First-principles data

| Compound | Space group | System | Functional | Result |
|---|---|---|---|---|
| Ag₂FeSbO₆ | P2₁/c | - | r2SCAN+U | mean Bader basin volume (Ag) 14.4 Å³; mean Bader basin volume (Fe) 7.8 Å³; mean Bader basin volume (Sb) 8.9 Å³; mean Bader basin volume (O) 11.7 Å³ |
| InHf₂(PO₄)₃ | R-3c | at a temperature of 300 K | r2SCAN | cubic forces at classical thermal displacements percent of harmonic 13 |